Simulation summary

Task: estimate the r2SCAN result for C15 LuCo2.
Answer: volume of the conventional unit cell 350.9 Å³ and number of formula units Z 8

Task: estimate the EAM (force field) result for CoPd (space group P4/mmm).
Answer: unit cell volume 26.35 Å³ and number of formula units Z 1

Q: What does PBEsol give for tetragonal dizirconium silicide (Zr2Si) (space group I4/mcm, tetragonal)?
A: The unit cell volume is 226.3 Å³ and the number of formula units Z is 4.

Task: estimate the r2SCAN+D3(BJ) result for cubic AgLi2Sb (silver lithium antimonide) (space group Fm-3m, cubic) (remark: doubtful: the cell's symmetry or starting geometry may have kept it from a lower structure).
Answer: cell volume 271.0 Å³ and number of atoms in the cell 16